At the DFT-r2SCAN level, V4Rh4Ir5 in I4/m, no. 87 shows a volume of the unit cell of 357.0 Å³ and a number of formula units Z of 2.
According to DFT-PBE, SrAg2ZrTe4 in Cmm2 has a volume of the unit cell (Z = 2) of 525.1 Å³ and a volume per atom of 32.82 Å³.